{"compound": "WAu5", "space_group": "Cmmm, No. 65", "method": "PET-OMat-S (machine-learned potential)", "lowest ω_opt(Γ) (< 0 if imaginary) [cm^-1]": 44.58}
{"compound": "MnV5(PO4)6", "space_group": "P1, No. 1", "method": "r2SCAN+U", "hole eff. mass (4° from [110]) [m_0]": 18, "hole eff. mass (22° from [01−1]) [m_0]": 32}
{"compound": "PdPt2Zn", "space_group": "P4/mmm, No. 123", "method": "r²SCAN", "Fermi-level density of states [per eV per atom]": 0.65}
{"compound": "C12H8FeN10", "space_group": "C2/m", "method": "r2SCAN+rVV10", "computed minimum direct energy gap [eV]": 1.65}
{"compound": "Cu2MgSiSe3S", "space_group": "Cm", "method": "r²SCAN", "Cu-projected mean phonon frequency [cm^-1]": 116, "Mg-projected mean phonon frequency [cm^-1]": 236, "Si-projected mean phonon frequency [cm^-1]": 359, "Se-projected mean phonon frequency [cm^-1]": 158, "S-projected mean phonon frequency [cm^-1]": 272}
{"compound": "YNiGe3", "space_group": "Cmmm, No. 65", "system": "one germanium and one nickel atom with their lattice sites swapped, charge: 0", "method": "r²SCAN", "close anti-site pair energy [eV]": 1.72}
{"compound": "Y2Zr8O19", "space_group": "P-4m2, No. 115", "method": "GW (G0W0 from r2SCAN)", "computed bandgap energy [eV]": 3.87, "measured": "Zr0.8Y0.2O1.9 (alloy, Fm-3m): optical gap = 6.0 eV (direct allowed transition fit; aerosol-assisted CVD film, Tauc plot)"}
{"compound": "DyCl3 (dysprosium trichloride)", "space_group": "Cmcm, No. 63", "system": "at 300 K", "method": "r2SCAN+rVV10", "intragrain lattice thermal conductivity along a for a grain size of 100 nm [W/m·K]": 3.7, "lattice thermal conductivity κ_L of an individual 100 nm crystallite along the b axis [W/m·K]": 0.59, "c-axis κ_ph within one 100 nm crystallite [W/m·K]": 2.7}